DFT results

| formula | symmetry | system | method | remark | result |
|---|---|---|---|---|---|
| P4/mmm NbIr(100) on P42/n Ag4SiO4(101) | - | - | r²SCAN+rVV10 | this method failed a lab check: work of separation | work of separation per unit area 4.18 J/m2 |
| zirconium molybdate phosphate | Pbcn, #60 | - | r2SCAN meta-GGA | - | per-axis rms displacement of Zr atoms from equilibrium at 0 K 0.035 Å; per-axis rms displacement of Mo atoms from equilibrium at 0 K 0.035 Å; per-axis rms displacement of P atoms from equilibrium at 0 K 0.041 Å; per-axis rms displacement of O atoms from equilibrium at 0 K 0.066 Å |
| Au2GeMoO6 | C2/m, #12 | - | r2SCAN meta-GGA | - | magnetic moment per atom 0.00 μB/atom |
| Pd2RhCoAs2 | P-4m2, #115 | - | r2SCAN meta-GGA | - | bulk resistivity times mean free path along the axis where the product is largest 43.7 ×10⁻¹⁶ Ω m² |
| HfCuSi | P4/nmm | - | r2SCAN meta-GGA | - | single-crystal elastic constant C11 273 GPa; single-crystal elastic constant C12 108 GPa; single-crystal elastic constant C13 103 GPa; single-crystal elastic constant C33 290 GPa; single-crystal elastic constant C44 103 GPa; single-crystal elastic constant C66 140 GPa |
| CoYbFrSe3 | Cmcm, #63 | - | r²SCAN+rVV10 | - | magnetic moment per atom 0.14 μB/atom |
| Cs3SrPb2Cl9 | P-3m1 | - | r²SCAN+rVV10 shifted to the HSE06 gap | - | refractive index extrapolated to infinite wavelength 1.78; clamped-ion dielectric permittivity ε(∞) 3.16; RI at 589 nm 1.83; double refraction at long wavelengths 0.001; birefringence Δn at 589 nm 0.001; Abbe number 23 |
| Ti3Zn2Ga | P4/mmm | (101) surface, 8.1 Å film | v2-sregTM | - | electronic DOS in a window of about ±0.2 eV centered on the Fermi energy 1.347 states/eV per atom |
| ZnCdMg14O16 | Pmmm, #47 | - | r2SCAN meta-GGA | - | u_rms(Zn) along a at 298 K 0.069 Å; rms displacement of Zn along the b axis at 298 K 0.057 Å; r.m.s. amplitude of thermal vibration of Zn along the c-axis at T = 298 K 0.078 Å; u_rms(O) along a at 298 K 0.066 Å; rms displacement of O along the b axis at 298 K 0.066 Å; r.m.s. amplitude of thermal vibration of O along the c-axis at T = 298 K 0.066 Å |
| hexagonal MoTe2(0001) with a trigonal La2O2S(0001) overlayer | - | - | r²SCAN+rVV10 | - | work of separation per unit area 0.363 J/m2; smallest cross-interface atomic separation 3.19 Å; interfacial dipole -0.140 eV |
| SnFr4Te4 | P-43n, #218 | - | r²SCAN+rVV10 | - | average volume per atom 52.5 Å3/atom |
| CuPd(110)/Hf-terminated HfB2(0001) interface | - | - | r²SCAN+rVV10 | - | interface separation energy 4.89 J/m2; W_adh (upper limit 2 × metal surface energy) 3.90 J/m2; contact angle 0 degrees; equilibrium interface separation d_eq 2.23 Å |